We ran r2SCAN on SrCuVSe3 (P21/m, monoclinic) and found that its convex hull distance ΔE_hull is 64 meV/atom, its E_coh per atom is 4.22 eV per atom, its D(EF) is 0.36 per eV per atom, its bare Sommerfeld coefficient is 5.04 mJ/(mol K²) and its ρ is 5.49 g/cc.
When Zr3Ti3NiSb2 (P-62m, hexagonal) is calculated with r2SCAN, the convex hull distance ΔE_hull is 0.0 meV/atom, the E_coh per atom is 5.16 eV per atom, the D(EF) is 0.56 per eV per atom, the bare Sommerfeld coefficient is 11.79 mJ/(mol K²), the ρ is 6.81 g/cc and the SOC-corrected formation energy is -0.615 eV per atom.
We ran r2SCAN+rVV10 on La8Bi5Sb (I-4, tetragonal) and found that its convex hull distance ΔE_hull is 17 meV/atom, its E_coh per atom is 4.69 eV per atom, its D(EF) is 0.82 per eV per atom, its bare Sommerfeld coefficient is 27.2 mJ/(mol K²), its ρ is 7.96 g/cc and its SOC-corrected formation energy is -1.147 eV per atom.
We ran r2SCAN on Ti6IrBi2 (P-62m, hexagonal) and found that its convex hull distance ΔE_hull is 63 meV/atom, its E_coh per atom is 4.78 eV per atom, its D(EF) is 0.41 per eV per atom, its bare Sommerfeld coefficient is 8.73 mJ/(mol K²), its ρ is 8.72 g/cc and its SOC-corrected formation energy is -0.343 eV per atom.